Computed values

## Ba2IrHgN (P4/mmm)
BEEF-vdW results
conventional cell volume: 134.5 Å³
number of atoms in the cell: 5